According to HSE06 + SOC, electrons as charge carriers in CsAgN2O6 (#12) has a thermoelectric power at 300 K and a carrier density of 1e+18 cm⁻³ of -698 uV/K, a thermoelectric power at 300 K and a carrier density of 1e+19 cm⁻³ of -500 uV/K, a thermoelectric power at 300 K and a carrier density of 1e+20 cm⁻³ of -302 uV/K and a thermoelectric power at 300 K and a carrier density of 1e+21 cm⁻³ of -112 uV/K.

According to r²SCAN + SOC, free holes in Sn2As2Te5 (#164) (remark: The undoped crystal's own electrons and holes change the coefficient by 10 μV/K or more up to 10¹⁹ per cm³ at 300 K, up to 10²⁰ at 600 K and up to 10²⁰ at 900 K, and the second set's often at heavier doping and lower temperature too. Those values hang on the gap, and on giving electrons and holes the same relaxation time. r2SCAN usually makes a gap too narrow) has a thermoelectric power at 300 K and a carrier density of 1e+18 cm⁻³ of 161 uV/K, a thermoelectric power at 300 K and a carrier density of 1e+19 cm⁻³ of 228 uV/K and a thermoelectric power at 300 K and a carrier density of 1e+20 cm⁻³ of 108 uV/K.

According to HSE06 + SOC, free holes in SiO2 (#20) has a thermoelectric power at 300 K and a carrier density of 1e+18 cm⁻³ of 696 uV/K, a thermoelectric power at 300 K and a carrier density of 1e+19 cm⁻³ of 498 uV/K, a thermoelectric power at 300 K and a carrier density of 1e+20 cm⁻³ of 299 uV/K and a thermoelectric power at 300 K and a carrier density of 1e+21 cm⁻³ of 110 uV/K.

According to r²SCAN + SOC, free holes in WTl2O4 (#164) has a thermoelectric power at 300 K and a carrier density of 1e+18 cm⁻³ of 698 uV/K, a thermoelectric power at 300 K and a carrier density of 1e+19 cm⁻³ of 499 uV/K, a thermoelectric power at 300 K and a carrier density of 1e+20 cm⁻³ of 301 uV/K and a thermoelectric power at 300 K and a carrier density of 1e+21 cm⁻³ of 106 uV/K.

According to HSE06 + SOC, holes in Al2CTe (I-42d) has a thermoelectric power at 300 K and a carrier density of 1e+18 cm⁻³ of 545 uV/K, a thermoelectric power at 300 K and a carrier density of 1e+19 cm⁻³ of 355 uV/K, a thermoelectric power at 300 K and a carrier density of 1e+20 cm⁻³ of 201 uV/K and a thermoelectric power at 300 K and a carrier density of 1e+21 cm⁻³ of 83 uV/K.

According to HSE06 + SOC, free holes in ordered Sn0.5Si0.5F3 (#225) has a thermoelectric power at 300 K and a carrier density of 1e+18 cm⁻³ of 766 uV/K, a thermoelectric power at 300 K and a carrier density of 1e+19 cm⁻³ of 567 uV/K, a thermoelectric power at 300 K and a carrier density of 1e+20 cm⁻³ of 369 uV/K and a thermoelectric power at 300 K and a carrier density of 1e+21 cm⁻³ of 168 uV/K.

At the HSE06 + SOC level, free holes in Ca6Ge2O (#225) shows a thermoelectric power at 300 K and a carrier density of 1e+18 cm⁻³ of 607 uV/K, a thermoelectric power at 300 K and a carrier density of 1e+19 cm⁻³ of 409 uV/K, a thermoelectric power at 300 K and a carrier density of 1e+20 cm⁻³ of 220 uV/K and a thermoelectric power at 300 K and a carrier density of 1e+21 cm⁻³ of 87 uV/K.

According to r²SCAN + SOC, free holes in Mg9Si5 (#176) (remark: The undoped crystal's own electrons and holes change the coefficient by 10 μV/K or more up to 10¹⁹ per cm³ at 300 K, up to 10¹⁹ at 600 K and up to 10²⁰ at 900 K, and the second set's often at heavier doping and lower temperature too. Those values, of which some even have their sign reversed, hang on the gap, and on giving electrons and holes the same relaxation time. r2SCAN usually makes a gap too narrow. HSE06 gives these bands a gap of 0.17 eV) has a thermoelectric power at 300 K and a carrier density of 1e+19 cm⁻³ of 166 uV/K, a thermoelectric power at 300 K and a carrier density of 1e+20 cm⁻³ of 70 uV/K and a thermoelectric power at 300 K and a carrier density of 1e+21 cm⁻³ of 48 uV/K.

At the r²SCAN + SOC level, electrons as charge carriers in WMgSrBaO6 (#216) shows a thermoelectric power at 300 K and a carrier density of 1e+18 cm⁻³ of -662 uV/K, a thermoelectric power at 300 K and a carrier density of 1e+19 cm⁻³ of -464 uV/K, a thermoelectric power at 300 K and a carrier density of 1e+20 cm⁻³ of -271 uV/K and a thermoelectric power at 300 K and a carrier density of 1e+21 cm⁻³ of -110 uV/K.

According to r²SCAN + SOC, electrons as charge carriers in ordered Bi2Se0.5S2.5 (#12) (remark: The undoped crystal's own electrons and holes change the coefficient by 10 μV/K or more up to 10¹⁸ per cm³ at 300 K, up to 10¹⁹ at 600 K and up to 10²⁰ at 900 K, and the second set's often at heavier doping and lower temperature too. Those values hang on the gap, and on giving electrons and holes the same relaxation time. r2SCAN usually makes a gap too narrow. HSE06 gives these bands a gap of 0.44 eV) has a thermoelectric power at 300 K and a carrier density of 1e+18 cm⁻³ of -382 uV/K, a thermoelectric power at 300 K and a carrier density of 1e+19 cm⁻³ of -204 uV/K, a thermoelectric power at 300 K and a carrier density of 1e+20 cm⁻³ of -74 uV/K and a thermoelectric power at 300 K and a carrier density of 1e+21 cm⁻³ of -18 uV/K.

At the HSE06 + SOC level, holes in BeZnSn2As4 (I-4) shows a thermoelectric power at 300 K and a carrier density of 1e+18 cm⁻³ of 392 uV/K, a thermoelectric power at 300 K and a carrier density of 1e+19 cm⁻³ of 221 uV/K, a thermoelectric power at 300 K and a carrier density of 1e+20 cm⁻³ of 93 uV/K and a thermoelectric power at 300 K and a carrier density of 1e+21 cm⁻³ of 36 uV/K.

At the HSE06 + SOC level, electrons as charge carriers in spinel MgY2S4 (#227) shows a thermoelectric power at 300 K and a carrier density of 1e+18 cm⁻³ of -384 uV/K, a thermoelectric power at 300 K and a carrier density of 1e+19 cm⁻³ of -196 uV/K and a thermoelectric power at 300 K and a carrier density of 1e+20 cm⁻³ of -61 uV/K.